compound & space group & system & functional & result & lab value \\
\hline
monoclinic Na$_2$CO$_3$ & C2/m & - & DFT (r2SCAN) & density ρ 2.63 g/cm³; decomposition energy ΔE$_d$ (compound minus competing phases) -233 meV/atom; cohesive energy of the solid 4.92 eV atom⁻¹ & density = 2.5 g/cm³ (powder, 298 K, approximate value), cohesive energy = 2809.5 kJ/mol (enthalpy of atomisation at 298 K) \\
orthorhombic BiNi & Ibam & - & r2SCAN+rVV10 & density ρ 10.08 g/cm³; decomposition energy ΔE$_d$ (compound minus competing phases) 61 meV/atom; cohesive energy of the solid 3.67 eV atom⁻¹; Fermi-level density of states 0.64 per eV per atom & - \\
BPO4 & I-43d & - & DFT (r2SCAN) & density ρ 2.65 g/cm³; decomposition energy ΔE$_d$ (compound minus competing phases) 50 meV/atom; cohesive energy of the solid 5.92 eV atom⁻¹ & BPO4 (high-cristobalite type, I-4): density = 2.802 g/cm³ (X-ray density) \\
rhombohedral IrNiBa$_2$O$_6$ & R-3m & - & DFT (r2SCAN) & density ρ 7.64 g/cm³; cohesive energy of the solid 5.21 eV atom⁻¹ & - \\
cubic perovskite PbGeO$_3$ & - & - & DFT (PBE) & density ρ 9.22 g/cm³; decomposition energy ΔE$_d$ (compound minus competing phases) 217 meV/atom; cohesive energy of the solid 4.48 eV atom⁻¹; Fermi-level density of states 0.04 per eV per atom & PbGeO3 (phase not stated): density = 6.54 g/cm³ (single crystal) \\
tetragonal Y$_2$S$_3$ & I-42d & spin-unpolarized & r2SCAN+rVV10 & density ρ 4.25 g/cm³; cohesive energy of the solid 5.98 eV atom⁻¹ & Y2S3 (P21/m): cohesive energy = 5.91 eV per atom (heats of formation); Y2S3 (δ, P21/m): density = 3.87 g/cm³ \\
orthorhombic WLiNaO$_4$ & Pnma & - & DFT (r2SCAN) & density ρ 5.84 g/cm³; cohesive energy of the solid 5.40 eV atom⁻¹ & - \\
B3 ZnO & - & +2.25% equibiaxial strain in (001) & DFT (PBEsol) & density ρ 5.693 g/cm³; average distance from each atom to its closest neighbor 1.977 angstrom; smallest first-neighbour distance of zinc 1.977 angstrom; longest center-to-vertex distance in the Zn coordination polyhedron 1.977 angstrom; ε$_{zz}$ (z normal to the (001) plane) -3.642 % & unstrained ZnO (hexagonal, P63mc): density = 5606 kg/m³ (293 K) \\
trigonal TcMnI$_6$ & P-31m & - & r2SCAN+U+rVV10 & density ρ 5.22 g/cm³; decomposition energy ΔE$_d$ (compound minus competing phases) 18 meV/atom & - \\
monoclinic CrCs$_3$Cl$_6$ & P2$_1$/c & - & DFT (PBE) & density ρ 3.10 g/cm³; decomposition energy ΔE$_d$ (compound minus competing phases) 20 meV/atom; cohesive energy of the solid 3.20 eV atom⁻¹ & - \\
body-centered cubic V & - & - & DFT (PBE) & density ρ 6.29 g/cm³; decomposition energy ΔE$_d$ (compound minus competing phases) 0 meV/atom; cohesive energy of the solid 5.38 eV atom⁻¹; Fermi-level density of states 1.80 per eV per atom & density = 6100 kg/m³ (at STP), cohesive energy = 514.2 kJ/mol (enthalpy of atomisation) \\
ThCu2Sn2 & P4/nmm & - & r2SCAN+rVV10 & density ρ 9.66 g/cm³; cohesive energy of the solid 4.72 eV atom⁻¹; Fermi-level density of states 0.21 per eV per atom & - \\